Ca2Au9Sn in R-3m was studied in r2SCAN meta-GGA, where its E_form equals -0.35 eV per atom.
Li2BaCaAs2 in P-3m1 was studied in r2SCAN+SOC, where its E_form equals -1.21 eV per atom.
Within r2SCAN+D3, half-Heusler LiZnP is found to have an E_form of -0.67 eV per atom.
GaTa3N4 in Pm-3m was studied in r2SCAN meta-GGA, where its E_form equals -0.63 eV per atom.
cementite (Fe3C) in Pnma was studied in r2SCAN meta-GGA, where its E_form equals 0.16 eV per atom. Measurements on Fe3C (Pnma) find a formation enthalpy of 25.1 kJ/mol (298 K).
BaAgP in P63/mmc was studied in r2SCAN+rVV10, where its E_form equals -0.89 eV per atom.
Within DFT (PBEsol), Mn6AlGaN2 in Fm-3m is found to have an E_form of -0.45 eV per atom.
AgNiCo3O8 in R-3m was studied in r2SCAN meta-GGA, where its E_form equals -0.99 eV per atom.
Within r2SCAN+rVV10, AgGaGeSe4 in I-4 is found to have an E_form of -0.43 eV per atom.
Cs2PuBr6 in Fm-3m was studied in r2SCAN+rVV10, where its E_form equals -1.89 eV per atom. As measured, it has a formation enthalpy of -1697.4 kJ/mol (single crystal, 298.15 K).
IrPSe in Pca21 was studied in r2SCAN meta-GGA, where its E_form equals -0.76 eV per atom.
Cd4SnSe2Te3 in R3m was studied in r2SCAN meta-GGA, where its E_form equals -0.46 eV per atom.